Calculated properties

Crystal & Symmetry & Case & Functional & Remark & DFT-r2SCAN energy of side-by-side H2S dissociation products [eV] \\
\hline
intermetallic Y2PtGa3 & Cm & (20-1) surface plane & r2SCAN & on the first side of (20−1), S next to Y, H to Pt & -2.45 \\